Calculated properties

Sr₂Ca₂NiCo₃ intermetallic (Pmm2), 1/1 SL | PBEsol+DMFT | linear specific heat coefficient γ: 94.96 mJ/(mol K²)
Ba4PtAs (I4/mcm) | r²SCAN | hull distance: 76 meV atom⁻¹ | atomisation energy per atom: 3.64 eV per atom | electronic density of states at the Fermi level N(E_F): 0.56 per eV per atom | γ_bare: 7.92 mJ/(mol K²) | calculated density: 5.70 g/cc | E_form (SOC): -0.843 eV per atom
BaLaRh (R-3m) | r²SCAN+rVV10 | hull distance: 129 meV atom⁻¹ | atomisation energy per atom: 4.48 eV per atom | electronic density of states at the Fermi level N(E_F): 0.51 per eV per atom | γ_bare: 3.57 mJ/(mol K²) | calculated density: 5.70 g/cc
MgZrN2 (Pnma) | r²SCAN | vib. entropy (50 K): 2.4 J/(mol K) | vib. entropy (100 K): 11.6 J/(mol K) | vib. entropy (200 K): 38.8 J/(mol K) | vib. entropy (298 K): 64.8 J/(mol K) | vib. entropy (600 K): 124.0 J/(mol K) | vib. entropy (1000 K): 172.4 J/(mol K)